* SrPt2O4 (space group I41/a): DFT (r2SCAN) magnitude of CQ(O) 5.29 MHz, highest zero-field quadrupole resonance frequency of the O nuclei 1.49 MHz
* SrCr3(BO3)4 (space group R32): r2SCAN+U magnitude of CQ(Cr) 13.9 MHz, highest zero-field quadrupole resonance frequency of the Cr nuclei 7.08 MHz
* Eu2Zn(BO3)2 (space group C2/m): DFT (r2SCAN) magnitude of CQ(Zn) 19.3 MHz, highest zero-field quadrupole resonance frequency of the Zn nuclei 5.70 MHz, electric field gradient Vzz at B 2.62 ×10²¹ V/m², electric field gradient asymmetry η at the boron nucleus 0.10, magnitude of CQ(B) 2.57 MHz, highest zero-field quadrupole resonance frequency of the B nuclei 1.29 MHz
* VRuAs (space group Pnma): DFT (r2SCAN) magnitude of CQ(Ru) 27.1 MHz, highest zero-field quadrupole resonance frequency of the Ru nuclei 8.12 MHz, electric field gradient Vzz at As 5.37 ×10²¹ V/m², electric field gradient asymmetry η at the arsenic nucleus 0.77, magnitude of CQ(As) 40.4 MHz, highest zero-field quadrupole resonance frequency of the As nuclei 22.1 MHz
* ReOBr4 (space group I4/m): r2SCAN+rVV10 magnitude of CQ(O) 0.729 MHz, highest zero-field quadrupole resonance frequency of the O nuclei 0.219 MHz, electric field gradient Vzz at Br 28.6 ×10²¹ V/m², electric field gradient asymmetry η at the bromine nucleus 0.82, magnitude of CQ(Br) 214 MHz, highest zero-field quadrupole resonance frequency of the Br nuclei 118 MHz
* BaSrBiO4 (space group I4mm): DFT (r2SCAN) magnitude of CQ(Sr) 52.2 MHz, highest zero-field quadrupole resonance frequency of the Sr nuclei 8.70 MHz, electric field gradient Vzz at Bi -10.6 ×10²¹ V/m², electric field gradient asymmetry η at the bismuth nucleus 0.00, magnitude of CQ(Bi) 109 MHz, highest zero-field quadrupole resonance frequency of the Bi nuclei 18.1 MHz
* CrNi5As (space group P4/mmm): DFT (r2SCAN) magnitude of CQ(As) 27.0 MHz, highest zero-field quadrupole resonance frequency of the As nuclei 13.5 MHz
* MgGaBr3 (space group Pnma): r2SCAN+rVV10 magnitude of CQ(Ga) 10.7 MHz, highest zero-field quadrupole resonance frequency of the Ga nuclei 5.91 MHz
* Hf2Ni2InBi (space group I-42d): DFT (r2SCAN) magnitude of CQ(Ni) 13.7 MHz, highest zero-field quadrupole resonance frequency of the Ni nuclei 7.77 MHz, electric field gradient Vzz at In -1.81 ×10²¹ V/m², electric field gradient asymmetry η at the indium nucleus 0.00, magnitude of CQ(In) 33.8 MHz, highest zero-field quadrupole resonance frequency of the In nuclei 5.64 MHz
* KCuPdS5 (space group P21/m): DFT (r2SCAN) magnitude of CQ(Cu) 12.4 MHz, highest zero-field quadrupole resonance frequency of the Cu nuclei 6.19 MHz
* BaCaPt10 (space group Pmmm): DFT (r2SCAN) magnitude of CQ(Ca) 3.17 MHz, highest zero-field quadrupole resonance frequency of the Ca nuclei 0.679 MHz
* Rb2Ca2US6 (space group C2/m): r2SCAN+rVV10 magnitude of CQ(Ca) 1.04 MHz, highest zero-field quadrupole resonance frequency of the Ca nuclei 0.222 MHz, electric field gradient Vzz at U 6.47 ×10²¹ V/m², electric field gradient asymmetry η at the uranium nucleus 0.05
* NaCo(SO4)2 (space group C2/m): r2SCAN+U magnitude of CQ(Co) 196 MHz, highest zero-field quadrupole resonance frequency of the Co nuclei 41.9 MHz, electric field gradient Vzz at S -2.96 ×10²¹ V/m², electric field gradient asymmetry η at the sulfur nucleus 0.27, magnitude of CQ(S) 4.96 MHz, highest zero-field quadrupole resonance frequency of the S nuclei 2.51 MHz
* K2CeBr4Cl2 (space group C2/m): r2SCAN+rVV10 magnitude of CQ(Cl) 4.16 MHz, highest zero-field quadrupole resonance frequency of the Cl nuclei 2.16 MHz
* K2IrCuH6 (space group P-3m1): DFT (r2SCAN) magnitude of CQ(Cu) 56.2 MHz, highest zero-field quadrupole resonance frequency of the Cu nuclei 28.1 MHz, electric field gradient Vzz at H 1.11 ×10²¹ V/m², electric field gradient asymmetry η at the hydrogen nucleus 0.08, magnitude of CQ(H) 0.076 MHz, highest zero-field quadrupole resonance frequency of the H nuclei 0.059 MHz
* Na2VF5 (space group C2/c): r2SCAN+U magnitude of CQ(V) 7.73 MHz, highest zero-field quadrupole resonance frequency of the V nuclei 1.65 MHz
* GdAl2Si2 (space group P-3m1): DFT (r2SCAN) magnitude of CQ(Al) 0.822 MHz, highest zero-field quadrupole resonance frequency of the Al nuclei 0.247 MHz, electric field gradient Vzz at Si -0.64 ×10²¹ V/m², electric field gradient asymmetry η at the silicon nucleus 0.00
* HoCo3Cu2 (space group P6/mmm): DFT (r2SCAN) magnitude of CQ(Cu) 31.1 MHz, highest zero-field quadrupole resonance frequency of the Cu nuclei 15.5 MHz
* Ba2InNbO6 (barium indium niobate) (space group P4/mmm): DFT (r2SCAN) magnitude of CQ(In) 352 MHz, highest zero-field quadrupole resonance frequency of the In nuclei 58.6 MHz, electric field gradient Vzz at Nb -19.3 ×10²¹ V/m², electric field gradient asymmetry η at the niobium nucleus 0.00, magnitude of CQ(Nb) 149 MHz, highest zero-field quadrupole resonance frequency of the Nb nuclei 24.8 MHz
* InCrO3 (space group R-3): r2SCAN+U magnitude of CQ(Cr) 2.75 MHz, highest zero-field quadrupole resonance frequency of the Cr nuclei 1.38 MHz, electric field gradient Vzz at O -4.00 ×10²¹ V/m², electric field gradient asymmetry η at the oxygen nucleus 0.61, magnitude of CQ(O) 2.48 MHz, highest zero-field quadrupole resonance frequency of the O nuclei 0.699 MHz
* SrNiAlSi2 (space group I-4m2): DFT (r2SCAN) magnitude of CQ(Ni) 1.60 MHz, highest zero-field quadrupole resonance frequency of the Ni nuclei 0.798 MHz, electric field gradient Vzz at Al -1.14 ×10²¹ V/m², electric field gradient asymmetry η at the aluminum nucleus 0.00, magnitude of CQ(Al) 4.06 MHz, highest zero-field quadrupole resonance frequency of the Al nuclei 1.22 MHz
* CaGaGe (space group Imm2): DFT (r2SCAN) magnitude of CQ(Ge) 28.7 MHz, highest zero-field quadrupole resonance frequency of the Ge nuclei 4.77 MHz
* HfGa2Al3 (space group P-4m2): DFT (r2SCAN) magnitude of CQ(Ga) 35.2 MHz, highest zero-field quadrupole resonance frequency of the Ga nuclei 18.2 MHz
* La2Ga2Al (space group P4/mbm): DFT (r2SCAN) magnitude of CQ(Ga) 28.9 MHz, highest zero-field quadrupole resonance frequency of the Ga nuclei 15.5 MHz, electric field gradient Vzz at Al -0.97 ×10²¹ V/m², electric field gradient asymmetry η at the aluminum nucleus 0.00, magnitude of CQ(Al) 3.44 MHz, highest zero-field quadrupole resonance frequency of the Al nuclei 1.03 MHz